Calculated properties

* orthorhombic Sr2Mg3O5 in Pmmm: DFT-r2SCAN unit cell volume 1018 Å³, number of formula units Z 8
* cubic Ti2MoCu in Fm-3m: DFT-PBEsol unit cell volume 232.8 Å³, number of atoms in the cell 16
* hexagonal SrReH9 in P63/mmc: DFT-PBEsol unit cell volume 192.5 Å³, number of formula units Z 2
* fcc lanthanum in Fm-3m: CHGNet 0.3.0 (machine-learned potential) unit cell volume 150.9 Å³, number of atoms in the cell 4, volume per atom 37.73 Å³